We ran r²SCAN+rVV10 shifted to the HSE06 gap on rubidium manganese sulfide (Rb$_2$Mn$_3$S$_4$) [Ibam] and found that its E$_{onset}$ (direct absorption, α = 1/μm) is 3.60 eV, its calculated absorption onset energy minus bandgap is 0.17 eV, its E$_{onset}$ (direct absorption, α = 10/μm) is 4.05 eV, its coefficient of direct absorption for 589 nm light is 0.00 per μm and its ideal solar cell efficiency η (thickness L = 0.5 μm, direct absorption) is 0.9 %.